Crystal	Symmetry	Method	Bader volume averaged over Mg sites [Å³]	Bader volume averaged over Cr sites [Å³]	Bader volume averaged over O sites [Å³]	Bader volume averaged over N sites [Å³]
MgCrON	P4/mmm, no. 123	r²SCAN	4.2	8.3	10.9	13.6